Compound & Space group & Functional & Result \\
\hline
tetragonal Er1 N2 Pa1 Se1 & I4mm, tetragonal & r2SCAN & mean atoms-in-molecules (AIM) charge on Er 1.97 e; mean atoms-in-molecules (AIM) charge on Pa 2.50 e; mean atoms-in-molecules (AIM) charge on N -1.59 e; mean atoms-in-molecules (AIM) charge on Se -1.28 e \\
orthorhombic Pt1 Rh1 Sr2 & Amm2, orthorhombic & r2SCAN & mean atoms-in-molecules (AIM) charge on Sr 1.31 e; mean atoms-in-molecules (AIM) charge on Rh -1.16 e; mean atoms-in-molecules (AIM) charge on Pt -1.46 e \\
BaIrGa4 & Pmma & r2SCAN & mean atoms-in-molecules (AIM) charge on Ba 1.21 e; mean atoms-in-molecules (AIM) charge on Ir -1.47 e; mean atoms-in-molecules (AIM) charge on Ga 0.06 e \\
orthorhombic Mo1 Nb1 & Imma, orthorhombic & r2SCAN & mean atoms-in-molecules (AIM) charge on Nb 0.49 e; mean atoms-in-molecules (AIM) charge on Mo -0.49 e \\
hexagonal O12 Se2 Tl1 V3 & P6$_3$, hexagonal & r2SCAN+rVV10 & mean atoms-in-molecules (AIM) charge on Tl 0.89 e; mean atoms-in-molecules (AIM) charge on V 2.32 e; mean atoms-in-molecules (AIM) charge on Se 2.16 e; mean atoms-in-molecules (AIM) charge on O -1.02 e \\
triclinic Cd1 Cl1 F6 P1 & P1, triclinic & r2SCAN+rVV10 & mean atoms-in-molecules (AIM) charge on Cd 1.41 e; mean atoms-in-molecules (AIM) charge on P 3.99 e; mean atoms-in-molecules (AIM) charge on Cl -0.53 e; mean atoms-in-molecules (AIM) charge on F -0.81 e \\
InGaTeO6 & P-31c & r2SCAN & mean atoms-in-molecules (AIM) charge on In 2.08 e; mean atoms-in-molecules (AIM) charge on Ga 2.03 e; mean atoms-in-molecules (AIM) charge on Te 3.46 e; mean atoms-in-molecules (AIM) charge on O -1.26 e \\
tetragonal Al1 Ga4 Ni1 & I4/mcm, tetragonal & r2SCAN & mean atoms-in-molecules (AIM) charge on Ni -1.20 e; mean atoms-in-molecules (AIM) charge on Ga -0.07 e; mean atoms-in-molecules (AIM) charge on Al 1.48 e \\
tetragonal Pu3 Zn22 & I4$_1$/amd, tetragonal & r2SCAN & mean atoms-in-molecules (AIM) charge on Pu 1.25 e; mean atoms-in-molecules (AIM) charge on Zn -0.17 e \\
SrLa14Y & P4/mmm & r2SCAN & mean atoms-in-molecules (AIM) charge on Sr 0.89 e; mean atoms-in-molecules (AIM) charge on La -0.05 e; mean atoms-in-molecules (AIM) charge on Y -0.15 e \\
hexagonal C1 Cr1 Ga1 Mo1 & P6$_3$mc, hexagonal & r2SCAN & mean atoms-in-molecules (AIM) charge on Mo 0.83 e; mean atoms-in-molecules (AIM) charge on Cr 1.05 e; mean atoms-in-molecules (AIM) charge on Ga -0.34 e; mean atoms-in-molecules (AIM) charge on C -1.53 e \\
trigonal Mn2 Ni1 O6 & P$\bar{3}$1m, trigonal & r2SCAN+U & mean atoms-in-molecules (AIM) charge on Ni 1.46 e; mean atoms-in-molecules (AIM) charge on Mn 2.03 e; mean atoms-in-molecules (AIM) charge on O -0.92 e \\